Computed values

Calculations on MnFeCo6 [I4/mmm] with PBEsol+DMFT yield an electronic heat capacity coefficient of 82.80 mJ/(mol K²).

With PBEsol+DMFT, we obtain for a (100)-oriented surface of SmTiGe [I4/mmm] (6.0 Å thick film) an electronic heat capacity coefficient of 17.202 mJ/(mol K²).

With PBEsol+DMFT, we obtain for NbMoGa6 [P4/mmm] (on the lattice of NbMoAl6) an electronic heat capacity coefficient of 17.408 mJ/(mol K²).

Calculations on Co4Ag3 [I4/mmm] (in the Ir4Ag3 lattice) with PBEsol+DMFT yield an electronic heat capacity coefficient of 239.12 mJ/(mol K²).

With PBEsol+DMFT, we obtain for Rh2PtSn [P4/mmm] an electronic heat capacity coefficient of 8.148 mJ/(mol K²).

With PBEsol+DMFT, we obtain for Ru3Zn [Pmmm] an electronic heat capacity coefficient of 10.768 mJ/(mol K²).

With PBEsol+DMFT, we obtain for Y3AgPd2Si2Ge [Amm2] an electronic heat capacity coefficient of 13.176 mJ/(mol K²).

With PBEsol+DMFT, we obtain for NbCo3 [I4/mmm] (under 3 GPa pressure) an electronic heat capacity coefficient of 26.088 mJ/(mol K²).

Calculations on Ta2NbW2V4 [C2/m] (in the Ta2NbW2Mo4 lattice) with PBEsol+DMFT yield an electronic heat capacity coefficient of 38.691 mJ/(mol K²).

Calculations on Mo3AsP2 [P-62c] with PBEsol+DMFT yield an electronic heat capacity coefficient of 7.290 mJ/(mol K²).

Calculations on PdPt4Ni3 [I4/mmm] with PBEsol+DMFT yield an electronic heat capacity coefficient of 52.880 mJ/(mol K²).

Calculations on TiZr2 [I4/mmm] (on the lattice of HfZr2) with PBEsol+DMFT yield an electronic heat capacity coefficient of 17.091 mJ/(mol K²).

With PBEsol+DMFT, we obtain for V6C3P [R3] an electronic heat capacity coefficient of 27.06 mJ/(mol K²).

Calculations on CaFePdSi2 [I-4m2] with PBEsol+DMFT yield an electronic heat capacity coefficient of 7.540 mJ/(mol K²).

Calculations on VCrIr6 [P4/mmm] with PBEsol+DMFT yield an electronic heat capacity coefficient of 39.520 mJ/(mol K²).

With PBEsol+DMFT, we obtain for TiIn3 [I4/mmm] an electronic heat capacity coefficient of 5.664 mJ/(mol K²).

Calculations on a (100)-oriented surface of Fe2PdAl2B2 [Cmmm] (4.3 Å thick film) with PBEsol+DMFT yield an electronic heat capacity coefficient of 54.852 mJ/(mol K²).

With PBEsol+DMFT, we obtain for NbWMoS6 [P3m1] an electronic heat capacity coefficient of 6.678 mJ/(mol K²).

With PBEsol+DMFT, we obtain for Nb4ZnAlC2 [P-6m2] an electronic heat capacity coefficient of 9.664 mJ/(mol K²).

Calculations on Zr4CoAg [P4/mmm] with PBEsol+DMFT yield an electronic heat capacity coefficient of 19.368 mJ/(mol K²).

Calculations on ordered TiS0.5SeTe0.5 [P3m1] with PBEsol+DMFT yield an electronic heat capacity coefficient of 2.451 mJ/(mol K²).

With PBEsol+DMFT, we obtain for PdIr3Ge2 [P-6m2] an electronic heat capacity coefficient of 6.318 mJ/(mol K²).

With PBEsol+DMFT, we obtain for Ni9SbSn2 [P4/mmm] an electronic heat capacity coefficient of 11.71 mJ/(mol K²).

With PBEsol+DMFT, we obtain for TiNiAs [P63/mmc] (on the lattice of HfNiAs) an electronic heat capacity coefficient of 9.351 mJ/(mol K²).

Calculations on Pt2NiAg3 [C2/m] with PBEsol+DMFT yield an electronic heat capacity coefficient of 15.978 mJ/(mol K²).

Calculations on Nb2Fe [I4/mmm] with PBEsol+DMFT yield an electronic heat capacity coefficient of 13.143 mJ/(mol K²).

With PBEsol+DMFT, we obtain for ScCo2C [P6222] (under 10 GPa pressure) an electronic heat capacity coefficient of 8.936 mJ/(mol K²).

Calculations on Pd5Cd [P4/mmm] with PBEsol+DMFT yield an electronic heat capacity coefficient of 27.480 mJ/(mol K²).

With PBEsol+DMFT, we obtain for CaPtNiGe2 [F222] an electronic heat capacity coefficient of 8.100 mJ/(mol K²).

Calculations on Ni8Sn [I4/mmm] with PBEsol+DMFT yield an electronic heat capacity coefficient of 82.350 mJ/(mol K²).

With PBEsol+DMFT, we obtain for ordered Hf0.5Zr0.25Ti0.25N [P3m1] an electronic heat capacity coefficient of 1.556 mJ/(mol K²).

With PBEsol+DMFT, we obtain for Ti5Mn4Cu [P4/mmm] an electronic heat capacity coefficient of 29.88 mJ/(mol K²).